compound & space group & theory & result \\
\hline
PaSnSe3 & P21/m & r2SCAN+rVV10 & energy above hull (E$_{hull}$) 83 meV atom⁻¹; atomization energy per atom 4.78 eV/atom; mass per unit volume 5.95 g/cc; ΔH$_f$ (incl. SOC) -1.086 eV/atom \\
ReSbOF$_{10}$ & Cmmm & r2SCAN+rVV10 & energy above hull (E$_{hull}$) 0.0 meV atom⁻¹; atomization energy per atom 4.09 eV/atom; mass per unit volume 4.40 g/cc; ΔH$_f$ (incl. SOC) -2.349 eV/atom \\
monoclinic MnH2S2 & #12 & r2SCAN+rVV10 & energy above hull (E$_{hull}$) 79 meV atom⁻¹; atomization energy per atom 3.32 eV/atom; mass per unit volume 2.51 g/cc \\
lithium actinium neptunium fluoride Li$_2$AcNpF$_8$ & I-4 & r2SCAN+U & energy above hull (E$_{hull}$) 66 meV atom⁻¹; mass per unit volume 6.19 g/cc \\
C$_{14}$H$_{12}$N$_4$O$_3$S & P2$_1$ & r2SCAN+rVV10 & energy above hull (E$_{hull}$) 341 meV atom⁻¹; atomization energy per atom 4.97 eV/atom; mass per unit volume 1.65 g/cc \\
Rb2KPbCl6 & P21/c & r2SCAN+rVV10 & energy above hull (E$_{hull}$) 52 meV atom⁻¹; atomization energy per atom 3.18 eV/atom; mass per unit volume 3.24 g/cc; ΔH$_f$ (incl. SOC) -1.798 eV/atom \\
TeSe$_2$O$_6$ & P2$_1$/c & r²SCAN & energy above hull (E$_{hull}$) 72 meV atom⁻¹; atomization energy per atom 3.47 eV/atom; mass per unit volume 4.28 g/cc; ΔH$_f$ (incl. SOC) -0.752 eV/atom \\
CsMnP & P4/nmm & r2SCAN+rVV10 & energy above hull (E$_{hull}$) 0.0 meV atom⁻¹; atomization energy per atom 3.28 eV/atom; mass per unit volume 4.60 g/cc \\
Tl2Cr2AsS6 & C2/m & r²SCAN & energy above hull (E$_{hull}$) 22 meV atom⁻¹; atomization energy per atom 3.55 eV/atom; mass per unit volume 5.28 g/cc; ΔH$_f$ (incl. SOC) -0.637 eV/atom \\
barium titanium oxide Ba$_3$Ti$_{20}$O$_{40}$ & C2/m & r2SCAN+U & energy above hull (E$_{hull}$) 0.0 meV atom⁻¹; mass per unit volume 4.36 g/cc \\
C$_{13}$H$_{16}$N$_2$S & P-1 & r2SCAN+rVV10 & energy above hull (E$_{hull}$) 151 meV atom⁻¹; atomization energy per atom 4.75 eV/atom; mass per unit volume 1.29 g/cc \\
lanthanum gold oxide LaAu$_2$O$_4$ & I4$_1$/a & r²SCAN & energy above hull (E$_{hull}$) 56 meV atom⁻¹; atomization energy per atom 4.64 eV/atom; mass per unit volume 10.04 g/cc; ΔH$_f$ (incl. SOC) -1.493 eV/atom \\
Na$_2$NpTeO$_7$ & Ama2 & r²SCAN & energy above hull (E$_{hull}$) 0.0 meV atom⁻¹; atomization energy per atom 4.76 eV/atom; mass per unit volume 5.93 g/cc; ΔH$_f$ (incl. SOC) -2.160 eV/atom \\
monoclinic NaSc5Te8 & #12 & r2SCAN+rVV10 & energy above hull (E$_{hull}$) 47 meV atom⁻¹; atomization energy per atom 4.40 eV/atom; mass per unit volume 4.88 g/cc; ΔH$_f$ (incl. SOC) -1.377 eV/atom \\
thallium barium rhodium oxide TlBa$_3$RhO$_6$ & R-3c & r²SCAN & energy above hull (E$_{hull}$) 0.0 meV atom⁻¹; atomization energy per atom 4.89 eV/atom; mass per unit volume 7.60 g/cc; ΔH$_f$ (incl. SOC) -2.097 eV/atom \\
CsYSe$_3$O$_8$ & P-1 & r²SCAN & energy above hull (E$_{hull}$) 0.0 meV atom⁻¹; atomization energy per atom 4.35 eV/atom; mass per unit volume 4.34 g/cc \\
cesium rubidium tin fluoride CsRb$_2$Sn$_2$F$_7$ & C2/m & r²SCAN & energy above hull (E$_{hull}$) 57 meV atom⁻¹; atomization energy per atom 3.92 eV/atom; mass per unit volume 4.08 g/cc; ΔH$_f$ (incl. SOC) -2.674 eV/atom \\
ZnMnSn2O6 & R3 & r2SCAN+U & energy above hull (E$_{hull}$) 33 meV atom⁻¹; mass per unit volume 6.41 g/cc; ΔH$_f$ (incl. SOC) -1.887 eV/atom \\
HfP2Se6 & R3 & r2SCAN+rVV10 & energy above hull (E$_{hull}$) 0.0 meV atom⁻¹; atomization energy per atom 3.92 eV/atom; mass per unit volume 4.91 g/cc; ΔH$_f$ (incl. SOC) -0.584 eV/atom \\
Ag4Mn3O8 & R32 & r2SCAN+U & energy above hull (E$_{hull}$) 0.0 meV atom⁻¹; mass per unit volume 6.81 g/cc \\
NH4Li(NH3)4PNH2S3·NH3 & P-1 & r2SCAN+rVV10 & energy above hull (E$_{hull}$) 0.0 meV atom⁻¹; atomization energy per atom 3.41 eV/atom; mass per unit volume 1.36 g/cc \\
barium iridium oxide Ba$_2$IrO$_5$ & Pnma & r²SCAN & energy above hull (E$_{hull}$) 0.0 meV atom⁻¹; atomization energy per atom 5.24 eV/atom; mass per unit volume 7.53 g/cc; ΔH$_f$ (incl. SOC) -2.076 eV/atom \\
La2PuN4 & Pbam & r²SCAN & energy above hull (E$_{hull}$) 0.0 meV atom⁻¹; atomization energy per atom 5.75 eV/atom; mass per unit volume 8.56 g/cc; ΔH$_f$ (incl. SOC) -1.483 eV/atom \\
LiSrN & Pnma & r²SCAN & energy above hull (E$_{hull}$) 0.0 meV atom⁻¹; atomization energy per atom 3.33 eV/atom; mass per unit volume 3.64 g/cc \\